Computed values

ScAlN₂ (#38)
functional: DFT-r2SCAN
atomic volume: 10.0 Å3/atom

YRe2SiC (Cmcm)
functional: DFT-r2SCAN
atomic volume: 15.5 Å3/atom

Mo₂MnIr₉ (#166)
functional: r2SCAN+rVV10
atomic volume: 14.2 Å3/atom

LaPd₃Au₂ (#191)
functional: OFR2
atomic volume: 19.0 Å3/atom

NiCu4ZnAl2 (P4/mmm)
functional: DFT-r2SCAN
atomic volume: 12.1 Å3/atom

Cs₂CuAuO₄ (#38)
functional: DFT-r2SCAN
atomic volume: 23.4 Å3/atom

C₁₂H₈Ag₂FeN₈ (#15)
functional: r2SCAN+rVV10
atomic volume: 11.2 Å3/atom

Cu3Sb (P63/mmc)
functional: DFT-PBEsol
atomic volume: 14.3 Å3/atom

Ba₂Rh₂Zn (#71)
functional: DFT-r2SCAN
atomic volume: 24.7 Å3/atom

Ag5OF5 (C2/m)
functional: DFT-r2SCAN
atomic volume: 15.0 Å3/atom

Hf₈C₅N₃ (#166)
functional: DFT-r2SCAN
atomic volume: 12.2 Å3/atom

TaNbV₃Al (#160)
functional: DFT (LDA)
atomic volume: 14.5 Å3/atom

MgAg₂SnTe₄ (#82), -2.4% [100] uniaxial strain
functional: DFT-r2SCAN
atomic volume: 33.5 Å3/atom

SrRhSn (#129)
functional: DFT (LDA)
atomic volume: 24.3 Å3/atom

Y₃Mg₃RhPd₂ (#189)
functional: DFT-r2SCAN
atomic volume: 21.4 Å3/atom

Al₄PAs₃ (#38)
functional: GFN1-xTB (tight binding)
atomic volume: 21.5 Å3/atom